Computed values

Crystal; Symmetry; Theory; Remark; B/G; Longitudinal sound velocity [km s⁻¹]; Transverse wave speed cT [km s⁻¹]; Mean acoustic wave velocity [km s⁻¹]; Debye characteristic temperature [K]; Minimum phonon thermal conductivity [W m⁻¹ K⁻¹]
Y₂Sc₅; C2/m, no. 12; r²SCAN; metallic, and in good metals electrons carry most of the heat; 1.77; 4.93; 2.80; 3.11; 306; 0.64
BeP2; P21/c; r²SCAN; -; 1.28; 8.57; 5.30; 5.85; 687; 1.7
ordered SrTe₀.₅Se₀.₅; R-3m, no. 166; r²SCAN+rVV10; -; 1.54; 4.03; 2.38; 2.63; 243; 0.47
BaSr3Au4; Im-3m; r²SCAN; metallic, and in good metals electrons carry most of the heat; 2.29; 2.77; 1.45; 1.62; 158; 0.34
SrVO₃Cl; Pnma, no. 62; r²SCAN; -; 2.24; 5.10; 2.70; 3.02; 361; 0.94
AgCrTaS₄; Imma, no. 74; r²SCAN; metallic, and in good metals electrons carry most of the heat; 3.36; 4.52; 2.09; 2.35; 259; 0.66
Ba₃PbO₄; C2/m, no. 12; r²SCAN; -; 2.26; 3.69; 1.95; 2.18; 236; 0.56
Sc₂Ru₄GaAl; P4/mmm, no. 123; r²SCAN; metallic, and in good metals electrons carry most of the heat; 2.45; 5.80; 2.98; 3.34; 405; 1.1